Simulation summary

[r²SCAN] rhombohedral SrCa₃Ag₆Al₂ (space group R3m): conventional cell volume (hexagonal axes, 36 atoms) = 793.4 Å³, volume per atom = 22.04 Å³
[r²SCAN] cubic Ba₂AgAs (space group Fm3̄m): conventional cell volume = 518.0 Å³, number of formula units Z = 4, volume per atom = 32.37 Å³
[r2SCAN+D4] orthorhombic PtC₂O₂I₂ (space group Cmce): conventional cell volume = 779.0 Å³, number of formula units Z = 4
[SOGGA] rhombohedral CsSrP (space group R3̄m): conventional cell volume (hexagonal axes) = 681.5 Å³, number of formula units Z = 6, volume per atom = 37.86 Å³